DFT results

* Nb4AlC3 (0001) [P63/mmc] deposited on Pt3Te4 (0001) [R-3m]: r²SCAN+rVV10 work of separation (WoS) 2.30 J/m2, minimum interfacial distance 2.71 angstrom, work function difference (Nb4AlC3 minus Pt3Te4) -0.10 eV
* B2 Co3 Lu1 (space group #191): BLYP ΔE_f -0.46 eV/atom
* HfTaC2 (space group R-3m), (01-18) surface: r2SCAN meta-GGA E_ads(H) from r2SCAN -0.22 eV
* Mg2 O1 Se1 (space group #59), calculated at 600 K: r2SCAN meta-GGA median phonon group velocity (heat-carrying modes, κ_max direction) 3.1 km/s, κ-weighted median phonon lifetime for transport along the most conductive direction 1.4 ps
* Cl6 H8 Mn1 N2 (space group #87): r²SCAN+U+rVV10 conduction-band effective mass parallel to the ab plane 0.98 mₑ, electron mass parallel to the c-axis 3.8 mₑ
* Zr2Fe3Si (space group P63/mmc): r2SCAN meta-GGA principal component of the electric field gradient at the zirconium site -1.97 ×10²¹ V/m², EFG asymmetry (Zr) 0.00, magnitude of C_Q(Zr) 8.39 MHz, max. NQR freq. (Zr) 2.52 MHz, principal component of the electric field gradient at the iron site -3.75 ×10²¹ V/m², EFG asymmetry (Fe) 0.24
* Cu2 Se2 Te1 Zr1 (space group #12): r2SCAN meta-GGA principal component of the electric field gradient at the zirconium site -4.12 ×10²¹ V/m², EFG asymmetry (Zr) 0.68, magnitude of C_Q(Zr) 17.5 MHz, max. NQR freq. (Zr) 4.89 MHz, principal component of the electric field gradient at the tellurium site -18.1 ×10²¹ V/m², EFG asymmetry (Te) 0.59
* FrCoS2 (space group Immm): r²SCAN+rVV10 total spin magnetic moment with spin-orbit coupling 0.62 μB per formula unit